Calculated properties

TiGeO4 [Cmmm, no. 65], Ge_{i} defect / r2SCAN with HSE06 band edges (remark: further charges may be stable) / emission width at 300 K (hole capture at charge +3) 0.56 eV
monoclinic wolframite scandium niobate / r2SCAN+rVV10 / density 4.84 g/cm³ / energy above competing phases -54 meV/atom / cohesive energy 7.14 eV/atom
barium indium phosphide Ba4InP4 [P42/nmc, no. 137] / r2SCAN+rVV10 / interband ε2 (3 eV) 5.6 / interband ε2 (5 eV) 8.4
Ta3W6NbMo2 intermetallic [Immm, no. 71] / LDA (VWN) / density of states within about 0.4 eV of the Fermi level 0.488 states/eV per atom
Ti6NSe2 [C2/m] / DFT-r2SCAN / interband ε2 (3 eV) 14 / interband ε2 (5 eV) 7.7
Ru2Al2Ge [P-3m1], on the lattice of Co2Al2Ge / DFT-PBEsol / density of states within about 0.2 eV of the Fermi level 0.444 states/eV per atom
niobium tungsten selenide NbWSe4 [Cm, no. 8], lattice fixed to that of NbWS4 / r2SCAN+rVV10 / density of states within about 0.2 eV of the Fermi level 0.434 states/eV per atom
ScAgGa intermetallic [Immm, no. 71] / DFT-HSE06 / density of states within about 0.2 eV of the Fermi level 0.429 states/eV per atom
Ca2LaAl3Sn2O12 [I41/acd, no. 142] / r2SCAN+rVV10 / energy of formation -3.06 eV/atom
V4MoRh5 intermetallic [P4/mmm, no. 123] / PET-OMat-S (machine-learned potential) / bulk modulus 221 GPa
Bi5PS6 [C2/m, no. 12] / DFT-r2SCAN / energy of formation -0.26 eV/atom
RbZn(HSeO3)2Cl [P2/c, no. 13], O_{i} defect / DFT-HSE06 (remark: further charges may be stable) / transition level above valence band (+2/+1) 0.86 eV / transition level below conduction band (+2/+1) 5.04 eV / transition level above valence band (+1/0) 1.09 eV / transition level below conduction band (+1/0) 4.82 eV / transition level above valence band (0/-2) 2.83 eV / transition level below conduction band (0/-2) 3.08 eV
KTi2H2F11(110) slab [P-1, no. 2], outermost layer F (out of 3 F), subsurface H, F, 2 F (out of 3 F) and K, from the bulk band edges / DFT-HSE06 / surface ionization energy 11.20 eV
ruthenium aluminum silicide RuAlSi [P-1, no. 2] / DFT-r2SCAN / states at the Fermi level per eV per atom of its element (Ru 4d) 0.18 / states at the Fermi level per eV per atom of its element (Al 3p) 0.036 / states at the Fermi level per eV per atom of its element (Si 3p) 0.050
hafnium cobalt boride HfCo4B [P6/mmm, no. 191] / DFT-r2SCAN / states at the Fermi level 0.96 per eV per atom
C8H4Br2O2 [C2/c] / r2SCAN+rVV10 / electrons per atom (filled shells, Br 4p) 5.0 / band centre from the valence band top (filled shells, Br 4p) -3.09 eV
cubic BAs(110) deposited on β-TeO3(01-12) / r2SCAN+rVV10 / work of separation 2.75 J/m² / shortest distance across 1.40 Å / interface dipole -2.96 eV
BaVAsO6(11-20) slab [P312, no. 149], 5.0 Å slab / DFT-PBEsol / surface energy 0.25 J/m2
orthorhombic CaTiO3 [Pnma], (001) surface / r2SCAN+rVV10 / surface energy 1.35 J/m2
In4Ga2SbP5 [C2, no. 5] / PET-OMAD-S (machine-learned potential) / shear modulus (Hill average) 30.50 GPa / Young's modulus (Hill average) 78.80 GPa / highest zone-centre vibration of the computed cell 340.0 cm⁻¹ / energy of mixing from In2GaP3 and In2GaSb3 in the P-4m2 structure 25.13 meV/atom / Poisson's ratio (Hill average) 0.292 / Vickers hardness (empirical estimate) 4.605 GPa
CsGeSbBr6 [P312] / DFT-HSE06 / calculated band gap 3.47 eV
lanthanum platinum silicide LaPt2Si [Cmcm, no. 63] / DFT-r2SCAN / reflectance (450 nm) 39 % / reflectance (550 nm) 39 % / reflectance (633 nm) 46 % / reflectance (650 nm) 45 %
Li2SmSbSe4 [P2/m] / DFT-r2SCAN / distance to the next valence band 1.19 eV
Al2SiSe [I-42d, no. 122] / HSE06 + spin-orbit coupling / undoped conductivity over relaxation time (900 K) 0.00023 ×10¹⁸ per Ω m s
WPt intermetallic [Pmma, no. 51] / DFT-r2SCAN / resistivity times mean free path along worst axis 23.4 ×10⁻¹⁶ Ω m²
magnesium indium molybdenum fluoride Mg7In8MoF40 [P-1, no. 2] / DFT-r2SCAN / bulk modulus 83 GPa
InNbO4 [C2/m], self-trapped hole / DFT-r2SCAN / trapping energy 0.64 eV / level above valence band 1.76 eV / distortion energy 1.12 eV
Zr5In4 intermetallic [I4/mmm, no. 139] / DFT-PBEsol / net moment 0.00 μB/atom
Ba2Mg3AgSn4 [P-4m2] / DFT-r2SCAN / resistivity times mean free path along worst axis 54.9 ×10⁻¹⁶ Ω m²
rubidium barium fluoride RbBa4F10 [I4/mmm, no. 139] / DFT-r2SCAN / largest spin moment within a sphere 0.25 μB
ZrTiCo2 [Cmcm] / DFT-r2SCAN / unscreened plasma energy of free electrons 4.24 eV / least unscreened plasma energy over polarisations 4.15 eV / lowest plasmon 15.34 eV / sunlight absorbed by an opaque piece 48 % / daylight through a 10 nm film 22 % / width of hyperbolic range 0.00 eV
Cu2Ga2Te3S [C2, no. 5] / r2SCAN + spin-orbit coupling (remark: The undoped crystal's own electrons and holes change the coefficient by 10 μV/K or more up to 10¹⁸ per cm³ at 900 K, and the second set's often at heavier doping and lower temperature too. Those values hang on the gap, and on giving electrons and holes the same relaxation time. r2SCAN usually makes a gap too narrow. HSE06 gives these bands a gap of 1.36 eV) / undoped Seebeck coefficient (600 K) -372 μV/K / undoped Seebeck coefficient (900 K) -239 μV/K